{"formula": "RuB3", "sg": "I4/mmm", "xc": "r²SCAN", "enthalpy of formation [eV atom⁻¹]": 0.08}
{"formula": "FeNi2Pt6", "sg": "P42/mnm", "xc": "r²SCAN", "enthalpy of formation [eV atom⁻¹]": -0.21}
{"formula": "trigonal Au-Ag-Cu-In compound Au3Ag4Cu2In3", "sg": "P3m1, trigonal", "xc": "r2SCAN+rVV10", "remark": "doubtful: it includes the strain energy of another functional's geometry", "enthalpy of formation [eV atom⁻¹]": 0.05}
{"formula": "monoclinic Cd3Hg3Se2Te2S2", "sg": "Cm, monoclinic", "xc": "r²SCAN", "enthalpy of formation [eV atom⁻¹]": -0.45}
{"formula": "trigonal ordered HgS0.625Te0.375", "sg": "P3m1, trigonal", "xc": "GGA-PBEsol", "enthalpy of formation [eV atom⁻¹]": -0.14}
{"formula": "rock-salt InN", "sg": "Fm-3m", "xc": "r²SCAN", "enthalpy of formation [eV atom⁻¹]": 0.07, "observed": "InN (wurtzite, P63mc): formation enthalpy -21 kJ/mol (298 K)"}
{"formula": "monoclinic FeP3O11", "sg": "C2/c, monoclinic", "xc": "r2SCAN+U", "enthalpy of formation [eV atom⁻¹]": -1.87}
{"formula": "monoclinic uranium rhenium carbide U2Re2C3", "sg": "C2/m, monoclinic", "case": "spin-unpolarized", "xc": "r²SCAN", "enthalpy of formation [eV atom⁻¹]": -0.23}
{"formula": "CsSbAs", "sg": "Fmmm", "xc": "r2SCAN+rVV10", "enthalpy of formation [eV atom⁻¹]": -0.39}
{"formula": "GaAsSe4", "sg": "I-4", "xc": "r2SCAN+rVV10", "enthalpy of formation [eV atom⁻¹]": -0.27}
{"formula": "SrCa3Mg4", "sg": "P4/mmm", "xc": "r²SCAN", "enthalpy of formation [eV atom⁻¹]": -0.06}
{"formula": "Li2LaPaTe4", "sg": "P2/m", "xc": "r2SCAN+rVV10", "enthalpy of formation [eV atom⁻¹]": -1.29}
{"formula": "ScCrV2O6", "sg": "P1", "xc": "r2SCAN+U", "enthalpy of formation [eV atom⁻¹]": -2.81}
{"formula": "MgZrNi4", "sg": "F-43m", "xc": "r²SCAN", "enthalpy of formation [eV atom⁻¹]": -0.38}
{"formula": "triclinic C12H8ClFN4O7", "sg": "P-1, triclinic", "xc": "r2SCAN+rVV10", "enthalpy of formation [eV atom⁻¹]": -0.23}
{"formula": "MgTiAu4", "sg": "Cmmm", "xc": "r2SCAN+SOC", "enthalpy of formation [eV atom⁻¹]": -0.54}
{"formula": "C13H17NOS", "sg": "P-1", "xc": "r2SCAN+rVV10", "enthalpy of formation [eV atom⁻¹]": -0.11}
{"formula": "tetragonal Sr-Au-Zn compound SrAu2Zn4", "sg": "P4_2/mnm, tetragonal", "xc": "r²SCAN", "enthalpy of formation [eV atom⁻¹]": -0.43}
{"formula": "Ga5P3Sb2", "sg": "I-4m2", "xc": "WC", "remark": "doubtful: it includes the strain energy of another functional's geometry", "enthalpy of formation [eV atom⁻¹]": -0.23}
{"formula": "SrMg3La2", "sg": "P4/mmm", "xc": "optPBE-vdW", "enthalpy of formation [eV atom⁻¹]": -0.10}
{"formula": "hexagonal HfTiNS", "sg": "P6_3mc, hexagonal", "xc": "r²SCAN", "enthalpy of formation [eV atom⁻¹]": -1.72}
{"formula": "Ca3Sc2O6", "sg": "I4/mmm", "xc": "r²SCAN", "enthalpy of formation [eV atom⁻¹]": -3.35}
{"formula": "trigonal W-Cr-Al compound WCrAl", "sg": "P3m1, trigonal", "xc": "r²SCAN", "enthalpy of formation [eV atom⁻¹]": -0.02}
{"formula": "tetragonal W-Ru-Co compound W2RuCo", "sg": "P4/mmm, tetragonal", "xc": "GGA-PBEsol", "enthalpy of formation [eV atom⁻¹]": 0.04}
{"formula": "rhombohedral Ga4Te2SeS", "sg": "R3m, rhombohedral", "xc": "rev-vdW-DF2", "enthalpy of formation [eV atom⁻¹]": -0.49}
{"formula": "CClN", "sg": "I4mm", "xc": "r2SCAN+D4", "remark": "doubtful: it includes the strain energy of another functional's geometry", "enthalpy of formation [eV atom⁻¹]": 0.30}
{"formula": "Mn2GeSe4", "sg": "I-42m", "xc": "GGA-PBEsol", "enthalpy of formation [eV atom⁻¹]": -0.28}
{"formula": "monoclinic strontium gallium oxide SrGa2O4", "sg": "P2_1/c, monoclinic", "xc": "r²SCAN", "enthalpy of formation [eV atom⁻¹]": -2.46}
{"formula": "tetragonal LiOH", "sg": "P4/nmm, tetragonal", "xc": "RPBE", "remark": "it relaxed far from the starting structure", "enthalpy of formation [eV atom⁻¹]": -1.47, "observed": "formation enthalpy -487.2 kJ/mol, or -1.683 eV/atom (tetragonal, 298 K)"}
{"formula": "TaCrIr6", "sg": "P4/mmm", "xc": "OFR2", "enthalpy of formation [eV atom⁻¹]": -0.43}
{"formula": "monoclinic niobium chromium selenide NbCr2Se6", "sg": "C2/m, monoclinic", "case": "2D slab, 1-layer", "xc": "r²SCAN", "remark": "doubtful: it includes the strain energy of another functional's geometry", "enthalpy of formation [eV atom⁻¹]": -0.75}
{"formula": "triclinic Cu2InAlSe2S2", "sg": "P1, triclinic", "xc": "r²SCAN", "enthalpy of formation [eV atom⁻¹]": -0.72}